Computed values

| crystal | space group | system | theory | remark | result |
|---|---|---|---|---|---|
| cubic GaSb | - | free carriers (electrons) | r2SCAN + spin-orbit coupling | The undoped crystal's own electrons and holes change the coefficient by 10 μV/K or more up to 10¹⁸ per cm³ at 600 K and up to 10¹⁹ at 900 K, and the second set's often at heavier doping and lower temperature too. Those values hang on the gap, and on giving electrons and holes the same relaxation time. r2SCAN usually makes a gap too narrow. HSE06 gives these bands a gap of 0.66 eV | maximum PF/τ at 300 K 13 ×10¹⁰ W/(m K² s); maximum PF/τ at 600 K 41 ×10¹⁰ W/(m K² s); maximum PF/τ at 900 K 91 ×10¹⁰ W/(m K² s) |
| monoclinic Ca5P8 | #12 | free carriers (electrons) | r2SCAN + spin-orbit coupling | - | maximum PF/τ at 300 K 14 ×10¹⁰ W/(m K² s); maximum PF/τ at 600 K 30 ×10¹⁰ W/(m K² s); maximum PF/τ at 900 K 43 ×10¹⁰ W/(m K² s) |
| orthorhombic Cu2SnSe2S | #36 | p-type transport | r2SCAN + spin-orbit coupling | The undoped crystal's own electrons and holes change the coefficient by 10 μV/K or more up to 10¹⁹ per cm³ at 300 K, up to 10²⁰ at 600 K and up to 10²⁰ at 900 K, and the second set's often at heavier doping and lower temperature too. Those values, of which some even have their sign reversed, hang on the gap, and on giving electrons and holes the same relaxation time. r2SCAN usually makes a gap too narrow. HSE06 gives these bands a gap of 0.43 eV | maximum PF/τ at 300 K 11 ×10¹⁰ W/(m K² s); maximum PF/τ at 600 K 30 ×10¹⁰ W/(m K² s); maximum PF/τ at 900 K 43 ×10¹⁰ W/(m K² s) |
| orthorhombic Na2YbCdSb2 | #26 | free carriers (electrons) | r2SCAN + spin-orbit coupling | The undoped crystal's own electrons and holes change the coefficient by 10 μV/K or more up to 10²⁰ per cm³ at 300 K, up to 10²⁰ at 600 K and up to 10²¹ at 900 K, and the second set's often at heavier doping and lower temperature too. Those values hang on the overlap, and on giving electrons and holes the same relaxation time. r2SCAN can close a real gap. HSE06 gives these bands a gap of 0.68 eV | maximum PF/τ at 300 K 12 ×10¹⁰ W/(m K² s); maximum PF/τ at 600 K 32 ×10¹⁰ W/(m K² s); maximum PF/τ at 900 K 54 ×10¹⁰ W/(m K² s) |
| CrB-type TaB | - | free carriers (electrons) | HSE06 + spin-orbit coupling | - | maximum PF/τ at 300 K 7.2 ×10¹⁰ W/(m K² s); maximum PF/τ at 600 K 25 ×10¹⁰ W/(m K² s); maximum PF/τ at 900 K 48 ×10¹⁰ W/(m K² s) |
| Sr6HfO8 | Fm-3m | electrons | r2SCAN + spin-orbit coupling | - | maximum PF/τ at 300 K 8.2 ×10¹⁰ W/(m K² s); maximum PF/τ at 600 K 28 ×10¹⁰ W/(m K² s); maximum PF/τ at 900 K 53 ×10¹⁰ W/(m K² s) |
| cubic Ag2O | Pn-3m | holes | r2SCAN + spin-orbit coupling | The undoped crystal's own electrons and holes change the coefficient by 10 μV/K or more up to 10¹⁹ per cm³ at 300 K, up to 10²⁰ at 600 K and up to 10²⁰ at 900 K, and the second set's often at heavier doping and lower temperature too. Those values, of which some even have their sign reversed, hang on the gap, and on giving electrons and holes the same relaxation time. r2SCAN usually makes a gap too narrow. HSE06 gives these bands a gap of 0.99 eV | highest power factor normalised by the relaxation time at 300 K with a Seebeck coefficient of magnitude no less than 100 microvolts per K 3.4 ×10¹⁰ W/(m K² s) |
| LaYO2(O2) | Cm | holes | r2SCAN + spin-orbit coupling | - | maximum PF/τ at 300 K 27 ×10¹⁰ W/(m K² s); maximum PF/τ at 600 K 39 ×10¹⁰ W/(m K² s); maximum PF/τ at 900 K 42 ×10¹⁰ W/(m K² s) |
| monoclinic ordered BaTe0.2S0.8 | #12 | free carriers (electrons) | HSE06 + spin-orbit coupling | - | maximum PF/τ at 300 K 10 ×10¹⁰ W/(m K² s); maximum PF/τ at 600 K 29 ×10¹⁰ W/(m K² s); maximum PF/τ at 900 K 49 ×10¹⁰ W/(m K² s) |
| Ca3TeO6 | P21/c | holes | HSE06 + spin-orbit coupling | - | maximum PF/τ at 300 K 19 ×10¹⁰ W/(m K² s); maximum PF/τ at 600 K 22 ×10¹⁰ W/(m K² s); maximum PF/τ at 900 K 21 ×10¹⁰ W/(m K² s) |
| AgIn(SeO4)2 | C2/m | holes | HSE06 + spin-orbit coupling | The holes are so heavy that they may hop rather than move in bands, which the calculation assumes | maximum PF/τ at 300 K 11 ×10¹⁰ W/(m K² s); maximum PF/τ at 600 K 10 ×10¹⁰ W/(m K² s); maximum PF/τ at 900 K 9.5 ×10¹⁰ W/(m K² s) |
| tetragonal CuGa3P2Se2 | #115 | free carriers (electrons) | r2SCAN + spin-orbit coupling | The undoped crystal's own electrons and holes change the coefficient by 10 μV/K or more up to 10¹⁸ per cm³ at 900 K, and the second set's often at heavier doping and lower temperature too. Those values hang on the gap, and on giving electrons and holes the same relaxation time. r2SCAN usually makes a gap too narrow. HSE06 gives these bands a gap of 1.53 eV | highest power factor normalised by the relaxation time at 300 K with a Seebeck coefficient of magnitude no less than 100 microvolts per K 4.9 ×10¹⁰ W/(m K² s); highest power factor normalised by the relaxation time at 600 K with a Seebeck coefficient of magnitude no less than 100 microvolts per K 22 ×10¹⁰ W/(m K² s) |
| tetragonal Ag2BeSnS4 | #121 | free carriers (electrons) | HSE06 + spin-orbit coupling | - | highest power factor normalised by the relaxation time at 300 K with a Seebeck coefficient of magnitude no less than 100 microvolts per K 2.0 ×10¹⁰ W/(m K² s); highest power factor normalised by the relaxation time at 600 K with a Seebeck coefficient of magnitude no less than 100 microvolts per K 6.0 ×10¹⁰ W/(m K² s); highest power factor normalised by the relaxation time at 900 K with a Seebeck coefficient of magnitude no less than 100 microvolts per K 26 ×10¹⁰ W/(m K² s) |
| cubic NaCaIrH6 | #216 | free carriers (electrons) | HSE06 + spin-orbit coupling | - | maximum PF/τ at 300 K 9.0 ×10¹⁰ W/(m K² s); maximum PF/τ at 600 K 25 ×10¹⁰ W/(m K² s); maximum PF/τ at 900 K 44 ×10¹⁰ W/(m K² s) |
| PbFCl-type NdSF | - | free carriers (electrons) | HSE | - | maximum PF/τ at 300 K 3.0 ×10¹⁰ W/(m K² s); maximum PF/τ at 600 K 8.5 ×10¹⁰ W/(m K² s); maximum PF/τ at 900 K 15 ×10¹⁰ W/(m K² s) |
| monoclinic Zn2Ge2AsP3 | #5 | free carriers (electrons) | HSE06 + spin-orbit coupling | - | highest power factor normalised by the relaxation time at 300 K with a Seebeck coefficient of magnitude no less than 100 microvolts per K 19 ×10¹⁰ W/(m K² s) |